When beta-NiZn (space group Pm-3m, cubic) is calculated with PBEsol, the volume of the conventional unit cell is 22.95 Å³ and the number of formula units Z is 1.
When Nb4FeCu3 (space group P4/mmm, tetragonal) is calculated with PBEsol, the volume of the conventional unit cell (Z = 1) is 114.8 Å³ and the volume per atom is 14.35 Å³.